First-principles data

formula	space group	functional	result
Ca4SnTe5	I4/mmm	PBEsol	volume of the unit cell (Z = 2) 626.9 Å³
Ru2WO7	P21	r2SCAN+rVV10	unit-cell volume 879.2 Å³; number of formula units Z 8
Ti6BSi2	P-62m	PBE	unit-cell volume (Z = 1) 132.3 Å³; volume per atom 14.70 Å³
HfNb2Si2C5	R3m	HISS	cell volume (hexagonal axes, Z = 3) 384.3 Å³
Ti3Ru4Al	Pmmm	MACE-MPA-0 (machine-learned potential)	conventional cell volume 114.6 Å³; number of atoms in the cell 8
α-spodumene (LiAlSi2O6)	-	PBE	volume of the unit cell 402.8 Å³; number of formula units Z 4; volume per atom 10.07 Å³
ZrIrAs	P4/nmm	PBEsol	cell volume V (Z = 2) 118.3 Å³
Rb2InGaH4	Amm2	optB88-vdW	volume of the conventional unit cell (16 atoms) 353.3 Å³; volume per atom 22.08 Å³